rhombohedral CdZnTeSe [R3m, #160], 300 K
functional: r2SCAN+rVV10
lattice thermal conductivity: 6.7 W/(m K)
isotopically pure lattice thermal conductivity: 6.9 W/(m K)
lattice thermal conductivity in 100 nm grains: 3.4 W/(m K)
lattice thermal diffusivity: 4.8 mm²/s
isochoric heat capacity: 1.41 MJ/(m³ K)
heat capacity weighted anharmonic linewidth percent of frequency: 1.9

rhombohedral LaZnPO [R-3m, #166], 600 K
functional: r2SCAN meta-GGA
lattice thermal conductivity: 4.3 W/(m K)
isotopically pure lattice thermal conductivity: 4.3 W/(m K)
lattice thermal conductivity in 100 nm grains: 2.9 W/(m K)
lattice thermal diffusivity: 2.0 mm²/s
isochoric heat capacity: 2.18 MJ/(m³ K)
heat capacity weighted anharmonic linewidth percent of frequency: 5.0

monoclinic CuBSe2 [C2/m, #12], 600 K
functional: r2SCAN meta-GGA
remark: metallic, and in good metals electrons carry most of the heat; the lattice part leaves out scattering by electrons, so may be too high
lattice thermal conductivity: 1.0 W/(m K)
lattice thermal conductivity in 100 nm grains: 0.92 W/(m K)
lattice thermal diffusivity: 0.48 mm²/s
isochoric heat capacity: 2.12 MJ/(m³ K)
heat capacity weighted anharmonic linewidth percent of frequency: 7.9

orthorhombic CsBeCrSe3 [Cmcm, #63], 300 K
functional: r2SCAN+rVV10
lattice thermal conductivity (a): 5.9 W/(m K)
lattice thermal conductivity (b): 1.1 W/(m K)
lattice thermal conductivity (c): 2.9 W/(m K)

cubic HfFeIrAl [F-43m, #216], 300 K
functional: r2SCAN meta-GGA
lattice thermal conductivity: 25 W/(m K)
isotopically pure lattice thermal conductivity: 26 W/(m K)
lattice thermal conductivity in 100 nm grains: 12 W/(m K)
lattice thermal diffusivity: 9.6 mm²/s
isochoric heat capacity: 2.61 MJ/(m³ K)
heat capacity weighted anharmonic linewidth percent of frequency: 0.29

orthorhombic Rb2CrF5 [Pnma, #62], 300 K
functional: r2SCAN+U
lattice thermal conductivity: 0.93 W/(m K)
isotopically pure lattice thermal conductivity: 0.93 W/(m K)
lattice thermal conductivity in 100 nm grains: 0.86 W/(m K)
lattice thermal diffusivity: 0.41 mm²/s
isochoric heat capacity: 2.24 MJ/(m³ K)
heat capacity weighted anharmonic linewidth percent of frequency: 5.0

La3AlO6 [Cmc21], at 600 K
functional: r2SCAN meta-GGA
lattice thermal conductivity: 1.8 W/(m K)
isotopically pure lattice thermal conductivity: 1.8 W/(m K)
lattice thermal conductivity in 100 nm grains: 1.5 W/(m K)
lattice thermal diffusivity: 0.72 mm²/s
isochoric heat capacity: 2.50 MJ/(m³ K)
heat capacity weighted anharmonic linewidth percent of frequency: 5.4

monoclinic ZnAl2Te2Se2 [C2, #5], 600 K
functional: r2SCAN+rVV10
lattice thermal conductivity (a): 3.5 W/(m K)
lattice thermal conductivity (b): 3.3 W/(m K)
lattice thermal conductivity (c): 3.3 W/(m K)